Simulation summary

## Cs2Li2CdCl6 (space group C2/m)
r²SCAN+rVV10 results
distance between the nearest lithium and chlorine atoms: 2.22 Å
distance between the nearest cadmium and chlorine atoms: 2.61 Å
distance between the nearest cesium and chlorine atoms: 3.49 Å

## monoclinic Mo2 W1 (space group C2/m, monoclinic)
r²SCAN results
E_form: 0.0 eV per atom

## Cu3O3F (space group P-1)
r²SCAN results
electric field gradient V_zz at F: -9.33 ×10²¹ V/m²
asymmetry parameter η of the F EFG tensor: 0.65

## Ca3Ag2Au (space group Cmmm)
r²SCAN results
elastic stiffness C11: 69.3 GPa
elastic stiffness C12: 31.0 GPa
elastic stiffness C13: 34.0 GPa
elastic stiffness C22: 65.5 GPa
elastic stiffness C23: 33.3 GPa
elastic stiffness C33: 67.3 GPa

## L12 VIr3
r²SCAN results
theoretical E_gap: 0.0 eV

## monoclinic Fe2 H3 K1 Mo2 O10 (space group C2/m, monoclinic)
r²SCAN+U results
electric field gradient V_zz at Mo: -2.39 ×10²¹ V/m²
asymmetry parameter η of the Mo EFG tensor: 0.07
Mo quadrupolar coupling constant C_Q (absolute value): 1.27 MHz
highest pure quadrupole resonance frequency of molybdenum: 0.381 MHz

## Ni5GeAs2 (space group Immm)
r²SCAN results
electric field gradient V_zz at Ge: 6.83 ×10²¹ V/m²
asymmetry parameter η of the Ge EFG tensor: 0.13
Ge quadrupolar coupling constant C_Q (absolute value): 32.4 MHz
highest pure quadrupole resonance frequency of germanium: 5.39 MHz
electric field gradient V_zz at As: -10.5 ×10²¹ V/m²
asymmetry parameter η of the As EFG tensor: 0.38

## rhombohedral Ce3 Li1 Rb4 Te8 (space group R-3m, rhombohedral)
r²SCAN+rVV10 results
cell volume per atom: 38 A^3/atom

## MgHg3Te4 (space group P-43m), Mg on Hg's site, in the growth that favours it most
r²SCAN+rVV10 with HSE06 band edges results
defect formation energy with E_F halfway between the VBM and CBM: 0.03 eV

## Mg4SSe2Te (space group C222), -1.6% uniaxial strain along [001]
HSE12s results
theoretical E_g^dir: 3.260 eV

## amorphous tantalum gallium zinc oxide (Ga/(Ta+Ga+Zn) = 0.26, Zn/(Ta+Ga+Zn) = 0.22)
r²SCAN+rVV10 results
remark: a learned potential made the glass
c_v (harmonic, 100 K): 0.153 J g⁻¹ K⁻¹
c_v (harmonic, 150 K): 0.222 J g⁻¹ K⁻¹
c_v (harmonic, 200 K): 0.275 J g⁻¹ K⁻¹
c_v (harmonic, 250 K): 0.315 J g⁻¹ K⁻¹
c_v (harmonic, 300 K): 0.345 J g⁻¹ K⁻¹
c_v (harmonic, 400 K): 0.385 J g⁻¹ K⁻¹

## cubic TiN(100) contact to orthorhombic BaZnOS(010)
r²SCAN+rVV10 with HSE06 band edges results
remark: this method failed a lab check: a barrier's change between two metals on one substrate
electron Schottky barrier: 0.26 eV
hole Schottky barrier: 3.12 eV

## trigonal Cs1 F6 Rb1 Zr1 (space group P-31c, trigonal)
r²SCAN results
mean Bader charge on cesium atoms: 0.95 e
mean Bader charge on rubidium atoms: 0.93 e
mean Bader charge on zirconium atoms: 2.86 e
mean Bader charge on fluorine atoms: -0.79 e

## monoclinic H1 O24 P7 Ta2 Tl2 (space group P21/m, monoclinic)
r²SCAN results
6s orbital population per Tl atom (occupied states): 1.9
VBM-referenced center of mass of the occupied Tl 6s partial DOS: -1.63 eV
6p orbital population per Tl atom (occupied states): 0.5
VBM-referenced center of mass of the occupied Tl 6p partial DOS: -3.19 eV
5d orbital population per Ta atom (occupied states): 2.3
VBM-referenced center of mass of the occupied Ta 5d partial DOS: -5.55 eV

## orthorhombic TiNiSi (space group Pnma)
r²SCAN results
bulk elastic modulus: 187 GPa

## CaMgSi2P4 (space group I-4)
r²SCAN results
E_form: -0.6 eV per atom